DFT results

Within DFT (PBEsol), Ti6CN2O3 (C2/m, monoclinic) is found to have a unit cell volume (24 atoms) of 229.9 Å³.
Sc5Hf3N8 (R-3m, rhombohedral) was studied in r2SCAN meta-GGA, where its unit cell volume (hexagonal axes) equals 548.2 Å³, its number of formula units Z equals 3 and its volume per atom equals 11.42 Å³.
Within HSE06 hybrid DFT, MgSn2WO6 (R3m, rhombohedral) is found to have a unit cell volume (hexagonal axes) of 396.9 Å³ and a number of atoms in the cell of 30.
Within DFT (PBE), ordered HgSe0.5Te0.5 (P3m1, trigonal) is found to have a unit cell volume of 135.2 Å³ and a number of atoms in the cell of 4.
Within HSE06 hybrid DFT, TaNbCo4 (P-3m1) (remark: doubtful) is found to have a unit cell volume of 162.3 Å³, a number of formula units Z of 2 and a volume per atom of 13.52 Å³.
Within DFT (PBEsol), NaHClF (Pmn2_1, orthorhombic) is found to have a unit cell volume of 128.9 Å³ and a number of formula units Z of 2.
Within MACE-MPA-0+D3(BJ) (machine-learned potential), Mg2GeO4 (magnesium orthogermanate) (Pbam, orthorhombic) is found to have a unit cell volume of 138.0 Å³, a number of atoms in the cell of 14 and a volume per atom of 9.858 Å³.
B2 RhAl (Pm-3m) was studied in optB88-vdW, where its unit cell volume (2 atoms) equals 26.98 Å³.
Within r2SCAN meta-GGA, TaBP2O9 (I-4c2, tetragonal) is found to have a unit cell volume (Z = 4) of 634.9 Å³.
Zr2Fe3Ni (P-43m) was studied in r2SCAN meta-GGA, where its unit cell volume equals 351.4 Å³ and its number of formula units Z equals 4.
vacancy-ordered double perovskite cesium platinum iodide was studied in DFT (PBE), where its unit cell volume equals 1630 Å³ and its number of formula units Z equals 4.
MgGa2Te4 (P-42m, tetragonal) was studied in MS2, where its unit cell volume equals 224.1 Å³, its number of formula units Z equals 1 and its volume per atom equals 32.02 Å³.
Within r2SCAN+D3, LaOBr (lanthanum oxybromide) (P4/nmm, tetragonal) is found to have a unit cell volume (6 atoms) of 127.6 Å³.
Within r2SCAN+rVV10, BaSrBiInSeS4 (Cmc2_1, orthorhombic) is found to have a unit cell volume (Z = 4) of 963.0 Å³.
Cd7SSe2Te4 (Cm, monoclinic) was studied in Stillinger-Weber (force field), where its unit cell volume equals 859.3 Å³, its number of formula units Z equals 2 and its volume per atom equals 30.69 Å³.
Within GFN1-xTB (tight binding), ordered Sn0.2Si0.1Ge0.7 (Cm, monoclinic) is found to have a unit cell volume (20 atoms) of 508.5 Å³ and a volume per atom of 25.42 Å³.